Computed values

1. Ba2O6SeYb (No. 225): DFT (r2SCAN) zz component of the O electric-field-gradient tensor in its principal axis system 14.8 ×10²¹ V/m², quadrupole asymmetry parameter for oxygen 0.02, O quadrupolar coupling constant C_Q (absolute value) 9.15 MHz, highest nuclear quadrupole resonance frequency of oxygen 2.74 MHz
2. Sc6Y2Zr (No. 191): DFT (r2SCAN) zz component of the Zr electric-field-gradient tensor in its principal axis system -7.53 ×10²¹ V/m², Zr quadrupolar coupling constant C_Q (absolute value) 32.0 MHz, highest nuclear quadrupole resonance frequency of zirconium 9.59 MHz
3. Ir4Sc3Zr (No. 166): DFT (r2SCAN) zz component of the Zr electric-field-gradient tensor in its principal axis system -0.15 ×10²¹ V/m², quadrupole asymmetry parameter for zirconium 0.00, Zr quadrupolar coupling constant C_Q (absolute value) 0.626 MHz, highest nuclear quadrupole resonance frequency of zirconium 0.188 MHz
4. AuCs2F4 (No. 123): DFT (r2SCAN) zz component of the Cs electric-field-gradient tensor in its principal axis system 2.79 ×10²¹ V/m², quadrupole asymmetry parameter for cesium 0.20, Cs quadrupolar coupling constant C_Q (absolute value) 0.231 MHz, highest nuclear quadrupole resonance frequency of cesium 0.049 MHz, zz component of the F electric-field-gradient tensor in its principal axis system 13.5 ×10²¹ V/m², quadrupole asymmetry parameter for fluorine 0.06
5. FePd8Zn2 (Immm): DFT (r2SCAN) zz component of the Fe electric-field-gradient tensor in its principal axis system 1.31 ×10²¹ V/m², quadrupole asymmetry parameter for iron 0.87, zz component of the Zn electric-field-gradient tensor in its principal axis system 0.60 ×10²¹ V/m², quadrupole asymmetry parameter for zinc 0.81, Zn quadrupolar coupling constant C_Q (absolute value) 1.78 MHz, highest nuclear quadrupole resonance frequency of zinc 0.485 MHz
6. Ir2Mg2RhZn5 (No. 127): DFT (r2SCAN) zz component of the Mg electric-field-gradient tensor in its principal axis system -4.14 ×10²¹ V/m², quadrupole asymmetry parameter for magnesium 0.86, Mg quadrupolar coupling constant C_Q (absolute value) 19.9 MHz, highest nuclear quadrupole resonance frequency of magnesium 5.39 MHz, zz component of the Rh electric-field-gradient tensor in its principal axis system 4.03 ×10²¹ V/m², quadrupole asymmetry parameter for rhodium 0.00
7. HfIrGe (Pnma): DFT (r2SCAN) zz component of the Hf electric-field-gradient tensor in its principal axis system -9.82 ×10²¹ V/m², Hf quadrupolar coupling constant C_Q (absolute value) 801 MHz, highest nuclear quadrupole resonance frequency of hafnium 169 MHz, zz component of the Ge electric-field-gradient tensor in its principal axis system 0.54 ×10²¹ V/m²
8. Bi2O4Pd (No. 108): DFT (r2SCAN) zz component of the Bi electric-field-gradient tensor in its principal axis system -40.9 ×10²¹ V/m², quadrupole asymmetry parameter for bismuth 0.54, Bi quadrupolar coupling constant C_Q (absolute value) 417 MHz, highest nuclear quadrupole resonance frequency of bismuth 67.9 MHz, zz component of the O electric-field-gradient tensor in its principal axis system -7.16 ×10²¹ V/m², quadrupole asymmetry parameter for oxygen 0.26
9. BaPt2Sn4Sr (No. 38): DFT (r2SCAN) zz component of the Ba electric-field-gradient tensor in its principal axis system -9.43 ×10²¹ V/m², quadrupole asymmetry parameter for barium 0.91, Ba quadrupolar coupling constant C_Q (absolute value) 53.8 MHz, highest nuclear quadrupole resonance frequency of barium 30.4 MHz, zz component of the Sr electric-field-gradient tensor in its principal axis system -4.32 ×10²¹ V/m², quadrupole asymmetry parameter for strontium 0.97
10. SbSn5Te4 (No. 87): r²SCAN+rVV10 zz component of the Sb electric-field-gradient tensor in its principal axis system 7.40 ×10²¹ V/m², quadrupole asymmetry parameter for antimony 0.00, Sb quadrupolar coupling constant C_Q (absolute value) 97.1 MHz, highest nuclear quadrupole resonance frequency of antimony 29.1 MHz, zz component of the Te electric-field-gradient tensor in its principal axis system 2.56 ×10²¹ V/m², quadrupole asymmetry parameter for tellurium 0.71
11. RbAcSiO4 (P21/m): DFT (r2SCAN) zz component of the Si electric-field-gradient tensor in its principal axis system -1.94 ×10²¹ V/m², quadrupole asymmetry parameter for silicon 0.40
12. CoFe2 (No. 63): DFT (r2SCAN) zz component of the Co electric-field-gradient tensor in its principal axis system 0.26 ×10²¹ V/m², quadrupole asymmetry parameter for cobalt 0.09, Co quadrupolar coupling constant C_Q (absolute value) 2.62 MHz, highest nuclear quadrupole resonance frequency of cobalt 0.561 MHz
13. CoPdRe6 (No. 187): DFT (r2SCAN) zz component of the Pd electric-field-gradient tensor in its principal axis system -1.76 ×10²¹ V/m², quadrupole asymmetry parameter for palladium 0.00, Pd quadrupolar coupling constant C_Q (absolute value) 28.0 MHz, highest nuclear quadrupole resonance frequency of palladium 8.40 MHz
14. Rh4RuV4 (No. 139): DFT (r2SCAN) zz component of the V electric-field-gradient tensor in its principal axis system -1.72 ×10²¹ V/m², quadrupole asymmetry parameter for vanadium 0.02, V quadrupolar coupling constant C_Q (absolute value) 2.16 MHz, highest nuclear quadrupole resonance frequency of vanadium 0.462 MHz, zz component of the Ru electric-field-gradient tensor in its principal axis system -6.06 ×10²¹ V/m², quadrupole asymmetry parameter for ruthenium 0.08
15. Br2CsHgI (No. 11): r²SCAN+rVV10 zz component of the Cs electric-field-gradient tensor in its principal axis system 1.47 ×10²¹ V/m², quadrupole asymmetry parameter for cesium 0.90, Cs quadrupolar coupling constant C_Q (absolute value) 0.122 MHz, highest nuclear quadrupole resonance frequency of cesium 0.024 MHz, zz component of the I electric-field-gradient tensor in its principal axis system 70.0 ×10²¹ V/m², quadrupole asymmetry parameter for iodine 0.02
16. CaRh6Sb4 (P-6m2): DFT (r2SCAN) zz component of the Ca electric-field-gradient tensor in its principal axis system -0.92 ×10²¹ V/m², quadrupole asymmetry parameter for calcium 0.00, Ca quadrupolar coupling constant C_Q (absolute value) 0.909 MHz, highest nuclear quadrupole resonance frequency of calcium 0.195 MHz
17. HoInTe2 (R-3m): r²SCAN+rVV10 zz component of the In electric-field-gradient tensor in its principal axis system -1.05 ×10²¹ V/m², quadrupole asymmetry parameter for indium 0.00, In quadrupolar coupling constant C_Q (absolute value) 19.6 MHz, highest nuclear quadrupole resonance frequency of indium 3.27 MHz, zz component of the Te electric-field-gradient tensor in its principal axis system 4.89 ×10²¹ V/m², quadrupole asymmetry parameter for tellurium 0.00
18. B2CoTi2 (No. 65): DFT (r2SCAN) zz component of the Ti electric-field-gradient tensor in its principal axis system -1.23 ×10²¹ V/m², quadrupole asymmetry parameter for titanium 0.05, Ti quadrupolar coupling constant C_Q (absolute value) 7.35 MHz, highest nuclear quadrupole resonance frequency of titanium 1.57 MHz, zz component of the Co electric-field-gradient tensor in its principal axis system -3.59 ×10²¹ V/m², quadrupole asymmetry parameter for cobalt 0.03
19. NbNi2SeTe (No. 62): r²SCAN+rVV10 zz component of the Nb electric-field-gradient tensor in its principal axis system -3.10 ×10²¹ V/m², quadrupole asymmetry parameter for niobium 0.17, Nb quadrupolar coupling constant C_Q (absolute value) 24.0 MHz, highest nuclear quadrupole resonance frequency of niobium 3.99 MHz, zz component of the Te electric-field-gradient tensor in its principal axis system -11.2 ×10²¹ V/m², quadrupole asymmetry parameter for tellurium 0.15
20. La3Cu2Al2 (Immm): DFT (r2SCAN) zz component of the Cu electric-field-gradient tensor in its principal axis system 8.84 ×10²¹ V/m², quadrupole asymmetry parameter for copper 0.04, Cu quadrupolar coupling constant C_Q (absolute value) 47.0 MHz, highest nuclear quadrupole resonance frequency of copper 23.5 MHz, zz component of the Al electric-field-gradient tensor in its principal axis system 2.61 ×10²¹ V/m², quadrupole asymmetry parameter for aluminum 0.14
21. MnPdTe6 (No. 148): r²SCAN+rVV10 zz component of the Mn electric-field-gradient tensor in its principal axis system 0.98 ×10²¹ V/m², quadrupole asymmetry parameter for manganese 0.00, Mn quadrupolar coupling constant C_Q (absolute value) 7.84 MHz, highest nuclear quadrupole resonance frequency of manganese 2.35 MHz, zz component of the Pd electric-field-gradient tensor in its principal axis system -0.95 ×10²¹ V/m², quadrupole asymmetry parameter for palladium 0.00
22. Ca3Rh2Sr2 (No. 12): DFT (r2SCAN) zz component of the Sr electric-field-gradient tensor in its principal axis system 2.85 ×10²¹ V/m², quadrupole asymmetry parameter for strontium 0.64, Sr quadrupolar coupling constant C_Q (absolute value) 21.0 MHz, highest nuclear quadrupole resonance frequency of strontium 3.39 MHz, zz component of the Rh electric-field-gradient tensor in its principal axis system 2.30 ×10²¹ V/m², quadrupole asymmetry parameter for rhodium 0.81
23. Bi2Ra2Zn (No. 72): r²SCAN+rVV10 zz component of the Ra electric-field-gradient tensor in its principal axis system 8.04 ×10²¹ V/m², quadrupole asymmetry parameter for radium 0.87, zz component of the Zn electric-field-gradient tensor in its principal axis system 0.41 ×10²¹ V/m², quadrupole asymmetry parameter for zinc 0.62, Zn quadrupolar coupling constant C_Q (absolute value) 1.22 MHz, highest nuclear quadrupole resonance frequency of zinc 0.345 MHz
24. AlGa2Sr2 (No. 12): DFT (r2SCAN) zz component of the Al electric-field-gradient tensor in its principal axis system 0.53 ×10²¹ V/m², quadrupole asymmetry parameter for aluminum 0.79, Al quadrupolar coupling constant C_Q (absolute value) 1.87 MHz, highest nuclear quadrupole resonance frequency of aluminum 0.511 MHz